{"formula": "SnGe", "sg": "F-43m", "case": "-2.25% biaxial strain in the (110) plane", "xc": "rSCAN", "volume per atom [Å^3/atom]": 27.8}
{"formula": "MnHf2TaN5", "sg": "P1", "xc": "r2SCAN", "crystal density [g/cc]": 9.66, "formation energy with respect to competing phases [meV/atom]": 50, "E_coh [eV per atom]": 6.72}
{"formula": "ThGeSe", "sg": "I4/mmm", "xc": "r2SCAN", "DOS at EF with SOC [per eV per atom]": 0.16}
{"formula": "SnGe5N8", "sg": "F-43m", "case": "-1.6% biaxial strain in the (001) plane", "xc": "PBEsol", "lowest q = 0 optical phonon frequency ν_opt (minus sign if imaginary) [1/cm]": 144.8, "lattice thermal conductivity (κxx + κyy + κzz)/3 at 300 K [W/mK]": 33.20, "lattice contribution to the thermal conductivity normal to the c axis at 300 K [W/mK]": 33.15, "c-axis component of the lattice thermal conductivity tensor at 300 K [W/mK]": 33.31, "isotopically pure lattice thermal conductivity κ_pure at 300 K, averaged over x, y and z [W/mK]": 34.99}
{"formula": "Zr6GaBi2", "sg": "P-62m", "xc": "LDA", "remark": "doubtful: it includes the strain energy of another functional's geometry", "formation energy [eV per atom]": -0.50}
{"formula": "low quartz (silicon dioxide)", "case": "C-O pair (C_Si–O_i)", "xc": "r2SCAN", "remark": "C_Si–O_i(-2) is lower with its parts further apart", "metastable trap level Et − Ev (2−/−) [eV]": 3.87}
{"formula": "Mg3ZnSe4", "sg": "P-43m", "case": "Fe on Mg's site", "xc": "r2SCAN+rVV10 with HSE06 band edges", "number of unpaired spins in charge state +1": 5, "number of unpaired spins in charge state 0": 4, "number of unpaired spins in charge state -1": 3}
{"formula": "a-Co70Ga5B25", "xc": "r2SCAN", "remark": "a learned potential made the glass", "volumetric mass density [g/cc]": 8.20}
{"formula": "YNi4As2", "sg": "P42/mnm", "xc": "r2SCAN", "λe-ph": 0.26, "relative contribution of the three lowest phonon branches to λ [%]": 12, "superconducting critical temperature Tc [K]": 0.00, "anisotropic superconducting transition temperature [K]": 0.00, "renormalized Sommerfeld coefficient γ0(1 + λep) [mJ/(K² mol of formula units)]": 14, "electronic density of states N(EF) for both spin directions [per eV per atom]": 0.65}
{"formula": "ZnF2", "sg": "Pbcn", "case": "(011) surface, ending in F over Zn, from the bulk band edges", "xc": "HSE06", "CBM depth below vacuum [eV]": 3.59}
{"formula": "amorphous C90Si10 at 3.299 g/cm³", "xc": "r2SCAN+rVV10", "remark": "a learned potential made the glass", "Young's modulus [GPa]": 645, "average number of nearest neighbors per atom": 3.91, "bond length averaged over all bonds [Å]": 1.616, "formation energy [eV per atom]": 0.605, "pressure (p) [GPa]": 13}
{"formula": "Mg5HfPt6", "sg": "Cmmm", "xc": "r2SCAN", "hyperbolic window width [eV]": 0.00, "mean ε2 over 800–2500 nm (interband only, no Drude term)": 40}